First-principles data

r²SCAN+rVV10 with HSE06 band edges run on InBi(001)/GeAsSe(001) interface (remark: this method failed a lab check: a barrier's change between two metals on one substrate) finished: electron barrier = 1.01 eV, hole barrier = 1.27 eV
the study of a defect (r²SCAN, against HSE06's band edges) run on Ca2ZnAsN in P21/m, monoclinic, Ca-site Na (Na(Ca)) finished: defect's formation energy in mid-gap, under the growth that favours it = 0.39 eV
DFT-r2SCAN run on Hf2TiPt9 in P4/mmm, tetragonal finished: states at the Fermi level per eV per atom of its element (Hf 5d) = 0.050, states at the Fermi level per eV per atom of its element (Ti 3d) = 0.82, states at the Fermi level per eV per atom of its element (Pt 5d) = 0.038
r²SCAN+rVV10 run on NiAl(110) on Al2O3(0001) (corundum structure) (remark: this method failed a lab check: a work of adhesion's change between two substrates) finished: work of separation = 1.44 J/m², work of adhesion (at most twice the metal's surface energy) = 1.44 J/m², contact angle = 106 degrees
DFT-r2SCAN run on B8 aluminum phosphide finished: vibrational free energy (50 K) = 48 meV/atom, vibrational free energy (100 K) = 46 meV/atom, vibrational free energy (200 K) = 36 meV/atom, vibrational free energy (298 K) = 17 meV/atom, vibrational free energy (600 K) = -83 meV/atom, vibrational free energy (1000 K) = -273 meV/atom
DFT-r2SCAN run on cubic dititanium carbide finished: Poisson's ratio (Hill average) = 0.270, longitudinal speed of sound in a polycrystal = 7.571 km/s, transverse speed of sound in a polycrystal = 4.250 km/s, elastic Debye temperature = 593.0 K
DFT-r2SCAN run on SrGa2Ge2 in P-3m1 finished: colour CIELAB (L*) = 74, colour CIELAB (a*) = 4, colour CIELAB (b*) = -8, colour CIELAB (C*) = 9
DFT-r2SCAN run on potassium tetrathionate in Cc, monoclinic finished: mean electron effective mass = 10.00 electron masses
DFT-HSE06 run on PbCdSe2 in P63mc finished: computed smallest direct gap = 1.773 eV
DFT-HSE06 run on CaC2-type strontium carbide finished: formation energy = -0.01 eV per atom [measured: formation enthalpy -18 kcal/mol (298 K)]
evGW@r²SCAN run on ordered BiPTe2I1.5Br0.5 in Cm, monoclinic finished: computed band gap = 1.18 eV
r²SCAN+DMFT at 600 K with a fixed double counting run on Li5NiN2 in P-3m1, trigonal, double counting: fixed, bands: r2scan, kelvin: 600 finished: magnetic ions' share of the states at the poorer edge of the gap by DMFT, taken as 0 if there is no gap or a wide band sets it = 52 %
DFT-r2SCAN run on film of YB2 on ZnO(0001) finished: interface energy = -4.59 J/m²
DFT-r2SCAN run on Y4NiAu3 in Pmm2 finished: electrons per atom (filled shells, Y 4d) = 2.1, band centre from the Fermi level (filled shells, Y 4d) = -2.25 eV, electrons per atom (filled shells, Ni 3d) = 8.9, band centre from the Fermi level (filled shells, Ni 3d) = -1.67 eV, electrons per atom (filled shells, Au 5d) = 9.5, band centre from the Fermi level (filled shells, Au 5d) = -5.28 eV
r²SCAN+rVV10 shifted to the HSE06 gap run on Ba2BiInSe5 in Cmc21, orthorhombic finished: computed onset above band gap = 0.43 eV, onset of direct absorption at 10 per μm = 2.95 eV, direct absorption at 589 nm = 0.18 per μm, efficiency of an ideal solar cell 0.5 μm thick by direct absorption = 14.5 %
r²SCAN+rVV10 run on UH8C14O6 in C2/m, monoclinic, (11-1) facet, H (out of H2C2) termination above O, H, C, HC2 (out of H2C2) and C finished: surface energy = 0.44 J/m²
DFT-r2SCAN run on Ca2RuP4 in P21/c finished: gap slope with pressure = -24.5 meV/GPa, computed gap slope with log volume = 2.18 eV, computed least direct gap slope with log volume = 1.55 eV, hydrostatic bulk modulus = 88.9 GPa
DFT-r2SCAN run on YbCd4O(BO3)3 in Cm, monoclinic finished: electron density of states mass = 14 m_e, effective density of conduction states at 300 K = 1.3e+21 per cm³, distance to the next conduction band of its spin = 1.73 eV, distance to the conduction bottom of the other spin = 1.81 eV, hole mass = 5.6 m_e, hole density of states mass = 7.9 m_e
DFT-r2SCAN run on ordered YIn0.75Ga0.25 in P4/mmm, tetragonal finished: states at the Fermi level per eV per atom of its element (Y 4d) = 0.61, states at the Fermi level per eV per atom of its element (In 5s) = 0.055, states at the Fermi level per eV per atom of its element (In 5p) = 0.19, states at the Fermi level per eV per atom of its element (Ga 4s) = 0.075, states at the Fermi level per eV per atom of its element (Ga 4p) = 0.24
DFT-r2SCAN run on Ca7MnN6 in Pbcn, orthorhombic finished: distance to the next valence band of its spin = 0.00 eV
r²SCAN + SOC run on CoRh4CuGa2 in P4/mmm, tetragonal finished: spin magnetisation = 0.39 T
DFT-r2SCAN run on CuPt2Se4 in P2/m finished: states at the Fermi level per eV per atom of its element (Cu 3d) = 0.028, states at the Fermi level per eV per atom of its element (Pt 5d) = 0.018, states at the Fermi level per eV per atom of its element (Se 4p) = 0.023
DFT-HSE06 run on InCrO2 in R-3m, rhombohedral finished: sizes of the largest moments within atomic spheres (Cr) = 2.47 μB
MACE-MPA-0 (machine-learned potential) run on ordered Hf0.5Ti0.5MoO5 in P-1, triclinic finished: volume = 16.1 Å³ per atom
r²SCAN+rVV10 run on I41/amd TiO2(101) on P3221 SiO2(10-10) finished: shortest distance across = 1.63 Å, interface dipole = -2.46 eV
DFT-r2SCAN run on BaPbBr2F2 in P4mm, tetragonal finished: mean Bader basin volume (Ba) = 24.0 Å³, mean Bader basin volume (Pb) = 22.4 Å³, mean Bader basin volume (Br) = 34.5 Å³, mean Bader basin volume (F) = 13.9 Å³
DFT-r2SCAN run on Sc3Pd12Cu in P4/mmm, tetragonal finished: field gradient Vzz (Cu) = -0.49 ×10²¹ V/m², field gradient's asymmetry (Cu) = 0.00, quadrupole coupling size (Cu) = 2.58 MHz, highest NQR line (Cu) = 1.29 MHz
DFT-r2SCAN run on LaTaN3 in Cm, monoclinic finished: mean phonon frequency (La) = 136 cm-1, mean phonon frequency (Ta) = 166 cm-1, mean phonon frequency (N) = 504 cm-1
DFT-r2SCAN run on Ti6Pd5Sb in Cmmm, orthorhombic finished: electrons per atom (filled shells, Sb 5p) = 3.7, band centre from the Fermi level (filled shells, Sb 5p) = -4.30 eV
DFT-r2SCAN run on praseodymium diarsenide in P21/c, monoclinic finished: volume = 24.6 Å³ per atom
DFT-r2SCAN run on V6CrMn in Amm2, orthorhombic finished: elastic constant (C44) = 38.2 GPa, elastic constant (C55) = 89.8 GPa, elastic constant (C66) = 50.2 GPa
DFT-r2SCAN run on NaInGeO4 in Pnma, orthorhombic finished: computed band gap = 2.99 eV